Calculated properties

DFT-r2SCAN gives amorphous Si58Zn27La15 oxide (remark: a learned potential made the glass) a dielectric constant κ (static) of 8.754.
r2SCAN+rVV10 gives Si18Te82 glass (remark: a learned potential made the glass) a static dielectric constant κ of 27.4.